| crystal | space group | functional | result |
|---|---|---|---|
| NaScGeBr3Cl3 | P1 | PET-MAD-S 1.6 (machine-learned potential) | cell volume V 252.3 Å³; number of formula units Z 1 |
| WMn2Sn | Fm-3m | PBE | conventional cell volume 226.2 Å³; number of atoms in the cell 16 |